Computed values

Formula, Space group, Method, Unit-cell volume [Å³], Number of atoms in the cell
Cs2CaBr4, "I4/mmm, tetragonal", r²SCAN, 582.7, 14